Simulation summary

tetragonal Sc2TiZnN (P4/mmm, No. 123) by PBEsol+DMFT -> electronic heat capacity coefficient γ 6.250 mJ/(mol K²)
orthorhombic HfMoPt4 (Pmmm, No. 47) by PBEsol+DMFT -> electronic heat capacity coefficient γ 8.394 mJ/(mol K²)
orthorhombic Ti2Cu3Ga (Cmmm, No. 65) by PBEsol+DMFT -> electronic heat capacity coefficient γ 26.136 mJ/(mol K²)
tetragonal Ni5GaSe2 (I4/mmm, No. 139), -2% (001) biaxial strain by PBEsol+DMFT -> electronic heat capacity coefficient γ 11.544 mJ/(mol K²)